{"compound": "trigonal BaSi2", "space_group": "P-3m1", "method": "DFT-r2SCAN", "conventional cell volume [Å³]": 76.49, "number of atoms in the cell": 3}
{"compound": "Li2AgSn2", "space_group": "I41/amd", "method": "DFT-PBEsol", "volume of the conventional unit cell (Z = 4) [Å³]": 410.4, "volume per atom [Å³]": 20.52}
{"compound": "O1-nickel dioxide", "method": "r²SCAN+U", "unit-cell volume [Å³]": 30.81, "number of formula units Z": 1, "volume per atom [Å³]": 10.27}
{"compound": "Ba2Mg4AgAuSi2", "space_group": "Amm2", "method": "DFT (LDA)", "cell volume (20 atoms) [Å³]": 470.2}
{"compound": "K2Ni2O3", "space_group": "I213", "method": "r²SCAN+U", "unit-cell volume (Z = 4) [Å³]": 543.5}
{"compound": "CaZrO2", "space_group": "R-3m", "method": "DFT-r2SCAN", "unit cell volume (hexagonal axes, Z = 3) [Å³]": 150.4}
{"compound": "Li9Mg2GeO3", "space_group": "P-3m1", "method": "DFT-PBEsol", "unit cell volume (Z = 1) [Å³]": 204.2}
{"compound": "TiVC", "space_group": "R-3m", "method": "SG4", "unit cell volume (hexagonal axes, Z = 6) [Å³]": 211.5, "volume per atom [Å³]": 11.75}
{"compound": "ordered Ba0.5Sr0.5CaOS", "space_group": "P3m1", "method": "DFT-PBEsol", "cell volume V (8 atoms) [Å³]": 190.9}
{"compound": "rocksalt gallium nitride", "space_group": "Fm-3m", "method": "DFT-r2SCAN", "cell volume [Å³]": 75.60, "number of formula units Z": 4}
{"compound": "V2MoO4", "space_group": "P4122", "method": "r²SCAN+U", "cell volume V [Å³]": 323.1, "number of atoms in the cell": 28}
{"compound": "Ca2ScAg3", "space_group": "P4/mmm", "method": "mBEEF", "unit cell volume [Å³]": 142.8, "number of formula units Z": 1}
{"compound": "RuPb2TaO6", "space_group": "Fm-3m", "method": "PET-OMat-S (machine-learned potential)", "unit-cell volume [Å³]": 524.0, "number of formula units Z": 4}
{"compound": "titanium orthosilicate", "space_group": "Cmmm", "method": "DFT (LDA)", "conventional cell volume (12 atoms) [Å³]": 107.4}
{"compound": "Pb3SnSeTe2S", "space_group": "Pmm2", "method": "DFT-PBEsol", "volume of the unit cell [Å³]": 237.7, "number of atoms in the cell": 8}
{"compound": "Hg3Mg3SeTe5", "space_group": "P3m1", "method": "DFT (LDA)", "cell volume V [Å³]": 388.6, "number of formula units Z": 1}